La3As2Bi (P-3m1, #164); vdW-DF3-opt2; volume of the unit cell (Z = 1): 187.4 Å³
MnInFeO4 (Imma, #74); PBE+U; volume of the unit cell: 352.8 Å³; number of atoms in the cell: 28
ordered Cd0.8Mg0.2Se0.4Te0.6 (Imm2, #44); hybrid DFT (HSE06); volume of the unit cell: 647.3 Å³; number of atoms in the cell: 20; volume per atom: 32.37 Å³
Co2AlSi2 (P-3m1, #164); MACE-MPA-0 (machine-learned potential); volume of the unit cell (Z = 1): 62.06 Å³
V6GeGa (Pm-3, #200); LAK (remark: doubtful); volume of the unit cell: 111.3 Å³; number of atoms in the cell: 8
Sr2TiPtO6 (P4/mcc, #124); DFT (r2SCAN); volume of the unit cell (Z = 2): 244.7 Å³
Ta5W (P4/mmm, #123); DFT (r2SCAN); volume of the unit cell (Z = 1): 105.8 Å³
PtNi3Si4 (Pm); DFT (PBEsol); volume of the unit cell: 100.8 Å³; number of atoms in the cell: 8; volume per atom: 12.60 Å³
InBe4Au3 (R3, #146); MACE-MPA-0 (machine-learned potential); volume of the unit cell (hexagonal axes): 326.0 Å³; number of atoms in the cell: 24; volume per atom: 13.58 Å³
Cu2B2O5 (P-1, #2); r2SCAN+U+rVV10; volume of the unit cell: 176.9 Å³; number of atoms in the cell: 18
NbO2 (C2/m); SevenNet-l3i5 (machine-learned potential); volume of the unit cell (24 atoms): 336.8 Å³
anti-Th3P4-type Nd4Sb3; r2SCAN+rVV10; volume of the unit cell (Z = 4): 846.7 Å³; volume per atom: 30.24 Å³
TaNb3CN3 (P4mm, #99); PET-OMAD-S (machine-learned potential); volume of the unit cell: 85.07 Å³; number of formula units Z: 1
SrVO2H (P4/mmm, #123); DFT (PBEsol); volume of the unit cell (Z = 1): 54.31 Å³
MnNi3Te2Se2 (Cmm2, #35); DFT (PBEsol); volume of the unit cell: 318.5 Å³; number of atoms in the cell: 16
VRuNiPt (Pmmm); DFT (r2SCAN); volume of the unit cell: 52.04 Å³; number of formula units Z: 1
HfTaSi2 (R-3m, #166); LAK; volume of the unit cell (hexagonal axes, 12 atoms): 219.1 Å³; volume per atom: 18.26 Å³
Tl2CuNiCl6 (I4/mmm, #139); r2SCAN+U; volume of the unit cell: 465.8 Å³; number of atoms in the cell: 20; volume per atom: 23.29 Å³
zinc-blende CdO; rSCAN; volume of the unit cell (8 atoms): 129.8 Å³
W2TaVC4 (R-3m, #166); r2SCAN+SOC; volume of the unit cell (hexagonal axes, Z = 3): 245.1 Å³; volume per atom: 10.21 Å³
Hf5C2N3 (I4/mmm, #139); PET-MAD-S 1.6 (machine-learned potential); volume of the unit cell: 239.6 Å³; number of atoms in the cell: 20
TiTaNb2 (Pmmm, #47); MS-PBEl; volume of the unit cell: 70.21 Å³; number of formula units Z: 1; volume per atom: 17.55 Å³
rock-salt GaP (Fm-3m); DFT (PBEsol); volume of the unit cell: 131.9 Å³; number of atoms in the cell: 8
TmPdSb (F-43m); DFT (PBE); volume of the unit cell: 280.3 Å³; number of formula units Z: 4
PbInI2Cl (Cmcm, #63); r2SCAN+rVV10; volume of the unit cell (20 atoms): 735.0 Å³; volume per atom: 36.75 Å³
HgP2 (P-3m1, #164); rVV10; volume of the unit cell: 72.55 Å³; number of atoms in the cell: 3
Mn7CrO12 (C2/c); r2SCAN+U; volume of the unit cell: 841.6 Å³; number of formula units Z: 4
ordered Mg0.25Zn0.75LaSn (C2/m, #12); PET-OMat-S (machine-learned potential); volume of the unit cell: 654.8 Å³; number of atoms in the cell: 24
CoPtNi2Si4 (Pmm2, #25); GFN1-xTB (tight binding); volume of the unit cell (8 atoms): 106.4 Å³
Na2SnSTe2 (P3m1, #156); DFT (PBEsol); volume of the unit cell: 162.3 Å³; number of formula units Z: 1
Sb3Te4 (R-3m, #166); r2SCAN+D3(BJ); volume of the unit cell (hexagonal axes, Z = 3): 670.1 Å³; volume per atom: 31.91 Å³
Ba3RaTe4 (Pm-3m, #221); HSEsol+SOC; volume of the unit cell: 344.9 Å³; number of formula units Z: 1; volume per atom: 43.11 Å³